Calculations on Cs3(B12H12)I in R-3m, rhombohedral with r²SCAN with spin–orbit coupling yield an energy separation of the spin-split valence bands of 0.00 meV, a spin-splitting coefficient αVB of 0.00 eV Å, a spin splitting of the conduction band of 0.00 meV and a conduction-band spin-splitting coefficient α of 0.00 eV Å.

Calculations on Mg9Si5 in R-3 with r²SCAN with spin–orbit coupling yield an energy separation of the spin-split valence bands of 0.00 meV, a spin-splitting coefficient αVB of 0.00 eV Å, a spin splitting of the conduction band of 0.00 meV and a conduction-band spin-splitting coefficient α of 0.00 eV Å.

With r²SCAN with spin–orbit coupling, we obtain for Zr(SeO4)2 in Pnma an energy separation of the spin-split valence bands of 0.00 meV, a spin-splitting coefficient αVB of 0.00 eV Å, a spin splitting of the conduction band of 0.00 meV and a conduction-band spin-splitting coefficient α of 0.00 eV Å.

Calculations on Tl2Pb2Ge2O7 in P-3m1, trigonal with r²SCAN with spin–orbit coupling yield an energy separation of the spin-split valence bands of 0.00 meV, a spin-splitting coefficient αVB of 0.00 eV Å, a spin splitting of the conduction band of 0.00 meV and a conduction-band spin-splitting coefficient α of 0.00 eV Å.

With r²SCAN with spin–orbit coupling, we obtain for Ag3Sc3ZrS8 in R-3m, rhombohedral an energy separation of the spin-split valence bands of 0.00 meV, a spin-splitting coefficient αVB of 0.00 eV Å, a spin splitting of the conduction band of 0.00 meV and a conduction-band spin-splitting coefficient α of 0.00 eV Å.

Calculations on C14H20Cl2N4O4 in P-1, triclinic with r²SCAN with spin–orbit coupling yield an energy separation of the spin-split valence bands of 0.00 meV, a spin-splitting coefficient αVB of 0.00 eV Å, a spin splitting of the conduction band of 0.00 meV and a conduction-band spin-splitting coefficient α of 0.00 eV Å.

Calculations on Cs3Rb2InBr6 in C2/m with r²SCAN with spin–orbit coupling yield an energy separation of the spin-split valence bands of 0.00 meV, a spin-splitting coefficient αVB of 0.00 eV Å, a spin splitting of the conduction band of 0.00 meV and a conduction-band spin-splitting coefficient α of 0.00 eV Å.

With r²SCAN with spin–orbit coupling, we obtain for Fr5TlF6 in C2/m, monoclinic an energy separation of the spin-split valence bands of 0.00 meV, a spin-splitting coefficient αVB of 0.00 eV Å, a spin splitting of the conduction band of 0.00 meV and a conduction-band spin-splitting coefficient α of 0.00 eV Å.

With r²SCAN with spin–orbit coupling, we obtain for Rb5KBr6 in C2/m, monoclinic an energy separation of the spin-split valence bands of 0.00 meV, a spin-splitting coefficient αVB of 0.00 eV Å, a spin splitting of the conduction band of 0.00 meV and a conduction-band spin-splitting coefficient α of 0.00 eV Å.

Calculations on Pb2O3 in Pmn21 with r²SCAN with spin–orbit coupling yield an energy separation of the spin-split valence bands of 2 meV, a spin splitting of the conduction band of 0.00 meV and a conduction-band spin-splitting coefficient α of 0.09 eV Å.

With r²SCAN with spin–orbit coupling, we obtain for Bi2MgPtO6 in P21/c an energy separation of the spin-split valence bands of 0.00 meV, a spin-splitting coefficient αVB of 0.00 eV Å, a spin splitting of the conduction band of 0.00 meV and a conduction-band spin-splitting coefficient α of 0.00 eV Å.

Calculations on Li2ThS3 in C2/m with r²SCAN with spin–orbit coupling yield an energy separation of the spin-split valence bands of 0.00 meV, a spin-splitting coefficient αVB of 0.00 eV Å, a spin splitting of the conduction band of 0.00 meV and a conduction-band spin-splitting coefficient α of 0.00 eV Å.

With r²SCAN with spin–orbit coupling, we obtain for TeSe2 in R-3m, rhombohedral an energy separation of the spin-split valence bands of 0.00 meV, a spin-splitting coefficient αVB of 0.00 eV Å, a spin splitting of the conduction band of 0.00 meV and a conduction-band spin-splitting coefficient α of 0.00 eV Å.

With r²SCAN with spin–orbit coupling, we obtain for Rb5Tl3O in Cmcm an energy separation of the spin-split valence bands of 0.00 meV, a spin-splitting coefficient αVB of 0.00 eV Å, a spin splitting of the conduction band of 0.00 meV and a conduction-band spin-splitting coefficient α of 0.00 eV Å.

Calculations on GaBF4 in I-42m, tetragonal with r²SCAN with spin–orbit coupling yield an energy separation of the spin-split valence bands of 3 meV and a spin splitting of the conduction band of 0.00 meV.

With r²SCAN with spin–orbit coupling, we obtain for SrMgPH in R-3m an energy separation of the spin-split valence bands of 0.00 meV, a spin-splitting coefficient αVB of 0.00 eV Å, a spin splitting of the conduction band of 0.00 meV and a conduction-band spin-splitting coefficient α of 0.00 eV Å.